Formula	Space group	Functional	Result
Zr3Al2N	P4132, no. 213	r2SCAN	G 91.8 GPa; Young's modulus E 228 GPa; Poisson's ratio ν 0.24; D_calc 5.64 g/cm^3; bulk modulus 149 GPa; universal anisotropy index A^U 0.00
MgPd7Si2	I4/mmm, no. 139	r2SCAN	G 56.6 GPa; Young's modulus E 152 GPa; Poisson's ratio ν 0.34; D_calc 8.99 g/cm^3; bulk modulus 160 GPa; universal anisotropy index A^U 0.49
LaSn	Cmcm, no. 63	r2SCAN	G 33.0 GPa; Young's modulus E 83.5 GPa; Poisson's ratio ν 0.27; D_calc 6.63 g/cm^3; bulk modulus 59.3 GPa; universal anisotropy index A^U 1.4
SnVSbO6	P42nm, no. 102	r²SCAN+U	G 100 GPa; Young's modulus E 260 GPa; Poisson's ratio ν 0.30; D_calc 6.28 g/cm^3; bulk modulus 213 GPa; universal anisotropy index A^U 1.4
Rh8CdZn7Sb8	Immm	r²SCAN+rVV10	G 39 GPa; Young's modulus E 103 GPa
Ho2NiSn6	Cmmm, no. 65	r2SCAN	G 45 GPa; Young's modulus E 112 GPa
LiAg3Ir2O6	C2/m	r2SCAN	G 24.7 GPa; Young's modulus E 69.0 GPa; Poisson's ratio ν 0.39; D_calc 8.87 g/cm^3; bulk modulus 98.4 GPa; universal anisotropy index A^U 2.6
RhCu11	C2/m, no. 12	r2SCAN	G 54.8 GPa; Young's modulus E 149 GPa; Poisson's ratio ν 0.36; D_calc 9.50 g/cm^3; bulk modulus 171 GPa; universal anisotropy index A^U 2.3